DFT results

Q: What does r2SCAN give for BaNbO2N (P4mm)?
A: The no is 2.302 and the nc is 2.341.

Q: What does r2SCAN give for LaY3Sc4O12 (Pm, #6)?
A: The refractive index for light polarized along the b axis is 2.070, the refractive index for light polarized at θ = 28° from z and φ = 180° from x is 2.114 and the refractive index for light polarized at θ = 62° from z and φ = 0° from x is 2.123.